Computed values

With HSEsol, we obtain for RaBaTe2 [P4/mmm] a V/N of 37.6 A^3/atom.
Calculations on LiNbO3-type lithium metatantalate ((0001) in-plane biaxial strain of +1.2%) with PBE yield a static k value of 48.3. Experimentally, unstrained LiTaO3 (R3c) has a static permittivity of 41.
With PET-OMAD-S (machine-learned potential), we obtain for HfGeS [P4/nmm] a compression modulus of 132 GPa.
With PBEsol, we obtain for In2AlPAs2 [I-4m2] a calculated min. direct gap of 0.595 eV.
Calculations on CuMnF4 [P21] with r²SCAN+U yield a maximum local magnetic moment of 4.24 μ_B and a net magnetization of 0.69 T.
Calculations on ordered GaP0.5As0.5 [R3m] (using the In2PAs cell parameters) with PBE yield a lowest optical phonon frequency at Γ (imaginary shown as negative) of 74.05 1/cm.
Calculations on Nb3Mo3As7Se7 [R3m] with a learned potential, on a structure that the potential relaxed and DFT didn't yield a MLIP-relaxed volume (no DFT relaxation) of 18.00 A^3/atom, a MLIP formation energy (MLIP-relaxed structure, no DFT relaxation) of -0.591 eV/atom and a machine-learned force field energy above the hull of competing phases (MLFF-optimised geometry, not optimised by DFT) of 58 meV per atom.
With PBEsol, we obtain for β-strontium carbodiimide [R-3m] ((0001) in-plane biaxial strain of +0.8%) a calculated E_gap of 3.10 eV.
Calculations on Ta2NbB6 [R-3m] with PET-OMAD-S (machine-learned potential) yield a compression modulus of 264 GPa.
With PBE, we obtain for HfZrN [P3m1] a magnetic moment of 0.00 Bohr magnetons per atom.
With r²SCAN, we obtain for NaAg3O2 [Ibam] a calculated density of 6.61 g/cc, an energy relative to competing phases of -25 meV per atom and a cohesive energy of 3.13 eV/atom.
Calculations on Li4CuCl5 [Cmmm] with r²SCAN+rVV10 yield a VB1–VB2 splitting at the VBM of 0.00 eV, a smallest vertical gap to the next band up among states near the conduction band edge of 1.03 eV, a minimum VB1–VB2 splitting over states near the VBM of 0.00 eV, an energy separation between the CBM and the opposite-spin conduction band edge of 0.00 eV and an energy separation between the VBM and the opposite-spin valence band edge of 0.00 eV.
Calculations on Mn3(BO3)2 (manganese orthoborate) [Pnnm] (transition: Néel) with r²SCAN+U fit to orders yield a Curie–Weiss temperature ΘCW from exchange parameters fitted to magnetic orderings of -106 K. In experiments on it, the Curie-Weiss temperature is -185 K (kotoite, polycrystal, magnetic susceptibility).
With PET-OMat-S+D3(BJ) (machine-learned potential), we obtain for a two-dimensional (2D) nanosheet of Bi3SbTe6 [Cm] (1-layer) a cleaving energy of 0.40 J m-2.
With HSE06, we obtain for CaCdI4 [P2/m] a calculated minimum direct band gap of 3.39 eV.
With r²SCAN, we obtain for Sr4Co2Fe2O11 [R-3m] a magnetic moment of 0.00 Bohr magnetons per atom.